Computed values

With HSEsol, we obtain for K2HgGeSe4 in I-42m a net moment of 0.00 μB per formula unit.